{"compound": "BaLa2CuO5", "space_group": "No. 140", "method": "r2SCAN", "electron density of states mass [m_e]": 15, "effective density of conduction states at 300 K [per cm³]": 1.4e+21, "distance to the next conduction band of its spin [eV]": 2.43, "hole mass [m_e]": 4.0, "hole density of states mass [m_e]": 3.5, "effective density of valence states at 300 K [per cm³]": 1.7e+20}
{"compound": "Li3Bi5(PO4)6", "space_group": "P1", "method": "r2SCAN+rVV10", "formation energy [eV per atom]": -2.2}
{"compound": "C6H2Cl4", "space_group": "No. 14", "method": "r2SCAN+rVV10", "energy above hull [meV/atom]": 170, "cohesive energy [eV/atom]": 4.79, "density [g/cm³]": 1.96}
{"compound": "Sc4PdPt17Bi2", "space_group": "No. 107", "method": "r2SCAN", "density of states within about 0.4 eV of the Fermi level [states/eV per atom]": 0.489}
{"compound": "YNiRu2B", "space_group": "No. 123", "method": "r2SCAN", "elastic constant (C11) [GPa]": 388, "elastic constant (C12) [GPa]": 105, "elastic constant (C13) [GPa]": 100, "elastic constant (C33) [GPa]": 327, "elastic constant (C44) [GPa]": 79.3, "elastic constant (C66) [GPa]": 81.9}
{"compound": "Zr2NiP2", "space_group": "No. 194", "method": "r2SCAN with spin–orbit coupling", "remark": "The undoped crystal's own electrons and holes change the coefficient by 10 μV/K or more up to 10²¹ per cm³ at 300 K, up to 10²¹ at 600 K and up to 10²¹ at 900 K, and the second set's often at heavier doping and lower temperature too. Those values, of which some even have their sign reversed, hang on the overlap, and on giving electrons and holes the same relaxation time. r2SCAN can close a real gap. HSE06 gives these bands no gap", "undoped conductivity over relaxation time (300 K) [×10¹⁸ per Ω m s]": 110, "undoped conductivity over relaxation time (600 K) [×10¹⁸ per Ω m s]": 120, "undoped conductivity over relaxation time (900 K) [×10¹⁸ per Ω m s]": 130}
{"compound": "La2Mg7", "space_group": "R-3m", "method": "r2SCAN", "electrons per atom (filled shells, La 5d)": 2.8, "band centre from the Fermi level (filled shells, La 5d) [eV]": -1.13, "electrons per atom (filled shells, La 4f)": 0.1, "band centre from the Fermi level (filled shells, La 4f) [eV]": -0.69}
{"compound": "RbCdVF6", "space_group": "Imma", "method": "r2SCAN+U", "energy above hull [meV/atom]": 23, "density [g/cm³]": 4.31}
{"compound": "orthorhombic AlGaN2 (100) [wurtzite (11-20)]/HfO2 (010) [Pbca] interface", "method": "r2SCAN+rVV10 with HSE06 band edges", "valence offset (film less substrate) [eV]": 1.24, "conduction offset (film less substrate) [eV]": -0.38}
{"compound": "HfTa2Si", "space_group": "Cmcm", "method": "r2SCAN", "resistivity times mean free path along worst axis [×10⁻¹⁶ Ω m²]": 24.0}
{"compound": "CaCrO4", "space_group": "I41/amd", "system": "Cl on O's site", "method": "r2SCAN with HSE06 band edges", "transition level above valence band (+1/0) [eV]": 2.30, "transition level below conduction band (+1/0) [eV]": 1.40}
{"compound": "NiIr2Ga3", "space_group": "No. 123", "method": "r2SCAN", "width of hyperbolic range [eV]": 0.00, "mean interband ε2 from 800 to 2500 nm": 30}
{"compound": "full-Heusler Ni2HfSn", "space_group": "Fm-3m", "method": "r2SCAN", "mean linear thermal expansion (1000 K) [ppm/K]": 14.0, "mean linear thermal expansion (1300 K) [ppm/K]": 14.1}
{"compound": "Sc2MgAu4In", "space_group": "No. 166", "method": "r2SCAN", "unscreened plasma energy of free electrons [eV]": 4.76, "least unscreened plasma energy over polarisations [eV]": 4.63, "lowest plasmon [eV]": 11.35, "plasmonic quality −ε1/ε2 at 633 nm": 0.59, "sunlight absorbed by an opaque piece [%]": 34, "daylight through a 10 nm film [%]": 39}
{"compound": "Pt2VS6", "space_group": "P-1", "method": "r2SCAN+rVV10", "volume [Å³ per atom]": 19}
{"compound": "Zr3S2Se3Te", "space_group": "No. 156", "method": "r2SCAN+rVV10", "volume [Å³ per atom]": 26}
{"compound": "Ca4Au3Sb", "space_group": "I4/mmm", "method": "BEEF-vdW", "formation energy [eV per atom]": -0.9}
{"compound": "C8H6O5Pb", "space_group": "No. 14", "method": "r2SCAN+rVV10", "elastic constant (C44) [GPa]": 10.1, "elastic constant (C55) [GPa]": 33.6, "elastic constant (C66) [GPa]": 7.8, "elastic constant (C15) [GPa]": 32.3, "elastic constant (C25) [GPa]": 2.8, "elastic constant (C35) [GPa]": 23.7}
{"compound": "Cs2Ag2ZrSe4", "space_group": "C222", "method": "r2SCAN+rVV10", "electrons per atom (filled shells, Cs 5p)": 6.0, "band centre from the valence band top (filled shells, Cs 5p) [eV]": -8.29, "electrons per atom (filled shells, Ag 4d)": 9.8, "band centre from the valence band top (filled shells, Ag 4d) [eV]": -3.45, "electrons per atom (filled shells, Zr 4d)": 2.9, "electrons per atom (filled shells, Se 4p)": 4.8}
{"compound": "In3AsN2", "space_group": "Cmc21", "method": "PBEsol", "formation energy [eV per atom]": 0.0}
{"compound": "ferberite (iron tungstate)", "space_group": "No. 13", "method": "r2SCAN+U", "distance to the next valence band of its spin [eV]": 0.16}
{"compound": "cubic Fe (111) covered by trigonal La2O3 (0001)", "method": "r2SCAN+rVV10", "remark": "an idealized interface; this method failed its lab check", "inverse interface capacitance with frozen ions [m²/F]": -1.1, "added equivalent oxide thickness with frozen ions [Å]": -0.4}
{"compound": "TeSe2", "space_group": "No. 166", "system": "ultrathin sheet, 5-layer slab", "method": "r2SCAN+D3(BJ)", "surface ionization energy [eV]": 5.6}
{"compound": "Sr2Ag", "space_group": "Pnnm", "system": "at 1 GPa", "method": "r2SCAN", "lattice constant a [Å]": 7.296, "lattice constant b [Å]": 7.698, "lattice constant c [Å]": 4.436, "density [g/cm³]": 3.774, "mean distance to the nearest neighbour [Å]": 3.146, "shortest distance from Ag to its first shell of neighbours [Å]": 3.146}
{"compound": "KTaO2", "space_group": "No. 194", "method": "DD-r2SCANH", "calculated smallest direct gap [eV]": 2.271}
{"compound": "calcium gallate (CaGa2O4)", "space_group": "No. 33", "system": "V_Ga, Wyckoff site 4a, (x, y, z) = (0.15, 0.24, 0.35), atomic chemical potentials minimizing the defect formation energy", "method": "r2SCAN with HSE06 band edges", "remark": "further charges may be stable", "formation energy with Fermi level at valence band top (charge +3) [eV]": 1.05, "formation energy with Fermi level at valence band top (charge +2) [eV]": 1.51, "formation energy with Fermi level at valence band top (charge +1) [eV]": 2.59, "formation energy with Fermi level at valence band top (charge 0) [eV]": 4.95, "formation energy with Fermi level at valence band top (charge -1) [eV]": 7.26, "formation energy with Fermi level at valence band top (charge -2) [eV]": 9.77}
{"compound": "orthorhombic SiS2 (010) covered by face-centered cubic Ag (100)", "method": "r2SCAN+rVV10", "shortest distance across [Å]": 2.92, "interface dipole [eV]": 0.686}
{"compound": "Y6AlBi2", "space_group": "No. 189", "method": "r2SCAN+rVV10", "net spin moment (with spin-orbit coupling) [μB per formula unit]": 5.96}
{"compound": "BaAu2GaGe", "space_group": "I-4m2", "system": "-0.75% biaxial strain in the (110) plane", "method": "mBEEF", "density of states within about 0.2 eV of the Fermi level [states/eV per atom]": 0.423, "energy relative to the unstrained cell [meV/atom]": 0.439, "mean in-plane stress, positive in tension [GPa]": -0.469}
{"compound": "ScPdCuAl", "space_group": "No. 216", "method": "r2SCAN", "electrons per atom (filled shells, Al 3p)": 2.7, "band centre from the Fermi level (filled shells, Al 3p) [eV]": -2.97}
{"compound": "4H-CdBr2 (0001) [4H polytype] covered by tetragonal ThOS (001)", "method": "r2SCAN+rVV10", "work of separation [J/m²]": 0.219, "shortest distance across [Å]": 3.53, "interface dipole [eV]": 0.296}
{"compound": "C10H10Cl2HgN6O2", "space_group": "No. 2", "system": "P = 1.5 GPa", "method": "rVV10", "remark": "without LO-TO splitting", "highest zone-center phonon frequency [cm⁻¹]": 3410}